DFT results

* monoclinic SnMoS₄ (Cm): optB88-vdW unit cell volume (12 atoms) 257.5 Å³
* monoclinic Hf₃C₂O (C2/m): DFT (r2SCAN) cell volume V 295.4 Å³, number of atoms in the cell 24
* orthorhombic Hf₂ZrSiO₈ (Amm2): DFT (PBEsol) unit cell volume (24 atoms) 254.2 Å³
* fcc Au: PET-OMAD-S (machine-learned potential) volume of the unit cell 67.75 Å³, number of atoms in the cell 4
* orthorhombic LiMn₂Pt₂Ga (Pmmm): DFT (r2SCAN) unit cell volume (12 atoms) 171.8 Å³, volume per atom 14.32 Å³
* Pt2Mo-type VNi₂ (Immm): DFT (PBEsol) cell volume V 65.93 Å³, number of formula units Z 2, volume per atom 10.99 Å³
* monoclinic ZrSeTe (Pm): PBE+D3(BJ) volume of the conventional unit cell 324.7 Å³, number of formula units Z 4, volume per atom 27.06 Å³
* rhombohedral AgCu(CN)₂ (R-3m): r²SCAN+rVV10 cell volume (hexagonal axes, Z = 3) 289.3 Å³
* normal spinel Zn₂SnO₄: DFT (PBEsol) unit cell volume (56 atoms) 643.3 Å³, volume per atom 11.49 Å³
* rhombohedral Cs₂Ni₃InF₁₂ (R-3m): r²SCAN+U cell volume (hexagonal axes, Z = 3) 842.9 Å³
* monoclinic ScInAl₂N₄ (Cm): hybrid DFT (HSE06) cell volume V (16 atoms) 162.4 Å³, volume per atom 10.15 Å³
* tetragonal SrMgAg₅ (I-4m2): DFT-LDA unit cell volume (14 atoms) 271.1 Å³
* tetragonal Fr₂(HF₂)F₂ (P4/mmm): DFT (r2SCAN) cell volume V (7 atoms) 157.3 Å³
* monoclinic La₃ScSe₄O₄ (C2): DFT (PBEsol) unit cell volume 456.6 Å³, number of formula units Z 2
* hexagonal KSn₂As₂ (P6₃/mmc): DFT (r2SCAN) conventional cell volume 313.3 Å³, number of formula units Z 2
* tetragonal CaRh₂GaSi (I4mm): DFT (r2SCAN) conventional cell volume 173.7 Å³, number of atoms in the cell 10, volume per atom 17.37 Å³
* triclinic BiInTa₂O₈ (P-1): DFT (r2SCAN) unit-cell volume (24 atoms) 306.0 Å³
* CuGaOS (P21/c): DFT (r2SCAN) cell volume V (Z = 4) 268.1 Å³
* tetragonal HfTiN₂F₂ (P-4m2): revPBE cell volume V (6 atoms) 66.60 Å³
* tetragonal Sc₄As₃ (I4/mmm): r²SCAN+rVV10 unit cell volume 564.2 Å³, number of formula units Z 4
* cubic LaRuAl₃ (Pm-3m): N12 unit cell volume 101.2 Å³, number of formula units Z 1
* rhombohedral YSbTeSe (R3m): SevenNet-l3i5 (machine-learned potential) cell volume (hexagonal axes) 353.4 Å³, number of atoms in the cell 12
* orthorhombic As₂Te₃ (Pnma): r²SCAN+rVV10 cell volume V 648.4 Å³, number of atoms in the cell 20
* tetragonal ScRhCu₂ (P4/mmm): MS-B86bl cell volume (4 atoms) 56.21 Å³
* CuPt-ordered GaAlAs₂ (R3m): DFT (PBEsol) unit cell volume (hexagonal axes, 12 atoms) 276.0 Å³, volume per atom 23.00 Å³
* trigonal Cd₂AsCl (P3m1): PBE+D3(BJ) conventional cell volume (Z = 1) 117.9 Å³
* Mg2SnGeO6 (R3): SevenNet-l3i5 (machine-learned potential) volume of the unit cell (hexagonal axes) 327.1 Å³, number of formula units Z 3
* WReS3Se (P3m1): PBE+D3(BJ) unit cell volume 108.0 Å³, number of atoms in the cell 6
* triclinic Mg₄Zn₃HgAs₄ (P1): MACE-MPA-0 (machine-learned potential) (remark: doubtful: it relaxed to a cell whose proportions differ from the given one's by over 8%) unit cell volume 254.9 Å³, number of formula units Z 1
* monoclinic Li₄CdGe₂TeS₆ (Cc): r²SCAN+rVV10 unit-cell volume (Z = 4) 1229 Å³
* hcp Ge: PET-OMat-S (machine-learned potential) unit cell volume (2 atoms) 38.75 Å³, volume per atom 19.37 Å³
* Tl3AlGa2Se5Te (Cm): SevenNet-0+D3(BJ) (machine-learned potential) volume of the unit cell 680.9 Å³, number of atoms in the cell 24, volume per atom 28.37 Å³